DFT results

rhombohedral SrUCl6 (R-3) by r²SCAN+U -> mh* (ab plane) 19 m₀, hole effective mass along the c axis 46 m₀
orthorhombic barium lead oxide (Imma) by r2SCAN -> hole effective mass along a 0.44 m₀, hole effective mass along the c axis 0.99 m₀, hole effective mass along [010] 6.2 m₀
monoclinic K4V2O5Se2 (C2/m) by r2SCAN -> hole effective mass along [010] 1.8 m₀, hole effective mass along a 4.5 m₀
tetragonal SrCuF4 (I4/mcm) by r2SCAN -> mh* (ab plane) 42 m₀
CsK2AlAs2 (Ibam) by r²SCAN+rVV10 -> hole effective mass along a 0.49 m₀, hole effective mass along the c axis 0.72 m₀, hole effective mass along [010] 4.0 m₀
tetragonal FrTaN2 (I-42d) by r2SCAN -> mh* (ab plane) 0.59 m₀, hole effective mass along the c axis 0.60 m₀
Ti2Sn(PO4)3 (R-3c) by r²SCAN+U -> mh* (ab plane) 28 m₀, hole effective mass along the c axis 2.8 m₀
tetragonal CsK2AgO2 (I4/mmm) by r²SCAN+rVV10 -> mh* (ab plane) 2.9 m₀, hole effective mass along the c axis 5.9 m₀
tetragonal BiGaCrO6 (P4_2nm) by r2SCAN -> mh* (ab plane) 6.7 m₀
monoclinic ordered VI0.5Br1.5 (C2/m) by r²SCAN+U+rVV10 -> hole effective mass along [010] 3.3 m₀, hole eff. mass (2° from c) 5.1 m₀, effective hole mass along a direction tilted 2° from the normal to the b–c plane 41 m₀
tetragonal lead zirconate titanate 50/50 (P4mm) by r2SCAN -> mh* (ab plane) 0.49 m₀, hole effective mass along the c axis 1.2 m₀
monoclinic Na5Co3F14 (P2_1/c) by r²SCAN+U -> hole effective mass along [010] 18 m₀, hole effective mass along a 20 m₀